Computed values

tetragonal Rh<sub>2</sub>ZnGe(110) slab (P4/mmm, No. 123), d<sub>slab</sub> = 8.5 Å by r2SCAN -> work function 4.8 eV
SrCaTl (Pnma), (013) surface by r2SCAN -> work function 3.1 eV
tetragonal Zr<sub>3</sub>Cu(100) slab (P4/mmm, No. 123), terminated by half a plane of Zr over ZrCu by r2SCAN -> work function 3.7 eV
Pt3Si2 (Cmcm), (100) surface by r2SCAN -> work function 5.0 eV
hexagonal Gd<sub>5</sub>Ge<sub>3</sub>C(10-12) slab (P6<sub>3</sub>/mcm, No. 193) by r2SCAN -> work function 3.2 eV
tetragonal HfTiMoPd(110) slab (P4mm, No. 99), d<sub>slab</sub> = 6.8 Å by r2SCAN -> work function 4.2 eV
tetragonal ScZrAl<sub>2</sub>(110) slab (P4/mmm, No. 123), terminated by ScZrAl<sub>2</sub> over ScZrAl<sub>2</sub> by r2SCAN -> work function 3.7 eV
tetragonal MgNbPt<sub>2</sub>(110) slab (P4/mmm, No. 123), d<sub>slab</sub> = 4.0 Å by r2SCAN+SOC -> work function 4.3 eV